formula  space group  system  method  result
K₃BaCu₇S₆  No. 12  n-type carriers  HSE06 + SOC  900 K Seebeck coefficient when doped to 1e+18 carriers per cubic centimeter -580 uV/K; 900 K Seebeck coefficient when doped to 1e+19 carriers per cubic centimeter -399 uV/K; 900 K Seebeck coefficient when doped to 1e+20 carriers per cubic centimeter -202 uV/K; 900 K Seebeck coefficient when doped to 1e+21 carriers per cubic centimeter -43 uV/K
Ag2ZrI8  C2/m  -  r2SCAN+rVV10  cell volume per atom 40.3 Å³/atom
SrAu3Zn2  P6/mmm  -  r²SCAN  Sr 4d PDOS at EF (states/eV/Sr atom) 0.53; Au 5d PDOS at EF (states/eV/Au atom) 0.068; Zn 3d PDOS at EF (states/eV/Zn atom) 0.008
InGa₃Sn₃  No. 148  -  r²SCAN  electronic DOS at the Fermi energy 0.42 per eV per atom